Calculated properties

[r2SCAN meta-GGA] CdMgS2 (R3m): max. EO coefficient r_ij = 2.13 pm/V, maximum electro-optic figure of merit n³r = 20.6 pm/V, highest n³r normalized by the relative permittivity in the field direction = 2.74 pm/V
[r2SCAN meta-GGA] GeO4Sn (I4_1md): max. EO coefficient r_ij = 0.21 pm/V, maximum electro-optic figure of merit n³r = 1.88 pm/V, highest n³r normalized by the relative permittivity in the field direction = 0.19 pm/V
[r2SCAN meta-GGA] Ba2ZrTiN4 (P4mm): max. EO coefficient r_ij = 3.35 pm/V, maximum electro-optic figure of merit n³r = 63.1 pm/V, highest n³r normalized by the relative permittivity in the field direction = 2.42 pm/V
[r2SCAN and r2SCAN+rVV10] Sr2BiGaS5 (Cmc21): max. EO coefficient r_ij = 3.66 pm/V, maximum electro-optic figure of merit n³r = 57.4 pm/V, highest n³r normalized by the relative permittivity in the field direction = 2.72 pm/V
[r2SCAN meta-GGA] N2O11Zr7 (P1): max. EO coefficient r_ij = 2.65 pm/V, maximum electro-optic figure of merit n³r = 34.7 pm/V, highest n³r normalized by the relative permittivity in the field direction = 1.04 pm/V
[r2SCAN and r2SCAN+rVV10] hydrogen iodate (HIO3) (P2_12_12_1): max. EO coefficient r_ij = 7.21 pm/V, maximum electro-optic figure of merit n³r = 58.1 pm/V, highest n³r normalized by the relative permittivity in the field direction = 6.52 pm/V
[r2SCAN meta-GGA] ZnO (P63mc): max. EO coefficient r_ij = 4.28 pm/V, maximum electro-optic figure of merit n³r = 40.6 pm/V, highest n³r normalized by the relative permittivity in the field direction = 4.35 pm/V
[r2SCAN meta-GGA] thallous arsenate (Tl3AsO4) (P6_3): max. EO coefficient r_ij = 8.50 pm/V, maximum electro-optic figure of merit n³r = 77.9 pm/V, highest n³r normalized by the relative permittivity in the field direction = 4.61 pm/V
[r2SCAN meta-GGA] potassium nickel(IV) periodate (KNiIO6) (P312): max. EO coefficient r_ij = 0.82 pm/V, maximum electro-optic figure of merit n³r = 9.90 pm/V, highest n³r normalized by the relative permittivity in the field direction = 1.04 pm/V
[r2SCAN meta-GGA] half-Heusler PtSbSc: max. EO coefficient r_ij = 6.72 pm/V, maximum electro-optic figure of merit n³r = 430 pm/V, highest n³r normalized by the relative permittivity in the field direction = 23.0 pm/V, RI = 3.998
[r2SCAN and r2SCAN+rVV10] LiC3O3N3H3Cl (R3m): max. EO coefficient r_ij = 0.64 pm/V, maximum electro-optic figure of merit n³r = 2.50 pm/V, highest n³r normalized by the relative permittivity in the field direction = 0.58 pm/V